Computed values

Bi2Pd5Sb2 in C2/m by r²SCAN => elastic stiffness C44 24.2 GPa, elastic stiffness C55 20.0 GPa, elastic stiffness C66 21.5 GPa, elastic stiffness C15 -1.2 GPa, elastic stiffness C25 -9.8 GPa, elastic stiffness C35 3.9 GPa
descloizite (lead zinc vanadate hydroxide) by r²SCAN => elastic stiffness C44 28.2 GPa, elastic stiffness C55 35.3 GPa, elastic stiffness C66 39.2 GPa
lanthanum(III) molybdate (La2Mo3O12) in C2/c by r²SCAN => elastic stiffness C46 0.8 GPa
PdZr4Ge in P4/mcc by r²SCAN => elastic stiffness C11 204 GPa, elastic stiffness C12 96.9 GPa, elastic stiffness C13 81.9 GPa, elastic stiffness C33 217 GPa, elastic stiffness C44 52.2 GPa, elastic stiffness C66 31.6 GPa
Zn3PtZr in P21/m by r²SCAN => elastic stiffness C44 65.5 GPa, elastic stiffness C55 38.8 GPa, elastic stiffness C66 92.8 GPa, elastic stiffness C15 -23.5 GPa, elastic stiffness C25 1.5 GPa, elastic stiffness C35 -4.4 GPa